Li2AgSb [F-43m] by GGA-PBEsol -> volume of the unit cell (16 atoms) 280.4 Å³
Pt3PdTh4 [#25] by r²SCAN -> cell volume V (8 atoms) 197.4 Å³
CdV2Sc2Mg [#65] by MACE-MPA-0 (machine-learned potential) -> unit cell volume (12 atoms) 235.3 Å³
RaSnF6 [R-3] by r2SCANh -> unit-cell volume (hexagonal axes) 367.9 Å³, number of formula units Z 3
RuSc2P [#38] by DFT-LDA -> unit cell volume (Z = 2) 132.9 Å³
Ca4SrBaP2Sb2 [#107] by PBEsol+D3(BJ) -> volume of the conventional unit cell 666.9 Å³, number of formula units Z 2
GaCoLa2O6 [#12] by r2SCAN+rVV10 -> unit cell volume (Z = 2) 224.8 Å³
AlInN2 [P-4m2] by PBEsol+D4 -> cell volume 50.38 Å³, number of formula units Z 1
Ni3Ta2 [#139] by r²SCAN -> cell volume V 135.1 Å³, number of formula units Z 2, volume per atom 13.51 Å³
Cd2STe [#156] by BEEF-vdW -> volume of the unit cell 127.0 Å³, number of formula units Z 1, volume per atom 31.75 Å³
Co3Ni2Ge [#164] by GGA-PBEsol -> unit cell volume (6 atoms) 64.59 Å³
CdFeCr4S8 [F-43m] by GGA-PBE (remark: not the ground state) -> conventional cell volume 1056 Å³, number of atoms in the cell 56